{"compound": "monoclinic AgNCO", "space_group": "Pm", "method": "PBEsol+D3(BJ)", "conventional cell volume [Å³]": 100.7, "number of formula units Z": 2}
{"compound": "rhombohedral In2Ga3NSb4", "space_group": "R3m", "method": "DFT (PBEsol)", "volume of the unit cell (hexagonal axes) [Å³]": 823.5, "number of atoms in the cell": 30, "volume per atom [Å³]": 27.45}